First-principles data

ScInS2 [R3m] / PET-OMAD-S (machine-learned potential) / frequency of the lowest Γ-point optical mode (negative values denote imaginary frequencies): 49.31 1/cm
CaAlB3O7 [Cmme] / r²SCANh / magnetization M: 0.0 μ_B/atom